Computed values

TiAlN2 (space group #115)
functional: WC
unit cell volume: 45.26 Å³
number of formula units Z: 1
volume per atom: 11.31 Å³

Al2CO (space group #115)
functional: HISS
cell volume (Z = 1): 43.63 Å³

NaYbS2 (space group #166)
functional: r2SCAN+D4
cell volume (hexagonal axes, Z = 3): 260.6 Å³

zinc blende Sn0.5Ge0.5
functional: PET-OMAD-S (machine-learned potential)
unit cell volume (8 atoms): 228.1 Å³

Sn2WSiO8 (space group #160)
functional: PBEsol
volume of the conventional unit cell (hexagonal axes, Z = 3): 958.6 Å³

YTaCo4B4 (space group #123)
functional: r2SCAN
unit cell volume: 105.7 Å³
number of formula units Z: 1

Cs2YBiS4 (space group #13)
functional: r2SCAN+rVV10
cell volume: 470.4 Å³
number of formula units Z: 2

ZnCdGe2P2As2 (space group #5)
functional: PBEsol
unit cell volume: 356.3 Å³
number of atoms in the cell: 16